PbTi₂O₅ (space group No. 59) was studied in r2SCAN meta-GGA, where its hole Fröhlich coupling constant equals 3.8 and its dimensionless Fröhlich coupling strength for conduction electrons equals 4.3. Within r2SCAN meta-GGA, B₆P (space group No. 166) is found to have a hole Fröhlich coupling constant of 0.054 and a dimensionless Fröhlich coupling strength for conduction electrons of 0.046.